Calculated properties

r2SCAN meta-GGA predicts that the interface between La5Si3 and Si(001), with Al segregation has an energy per unit interface area of 0.13 J/m^2.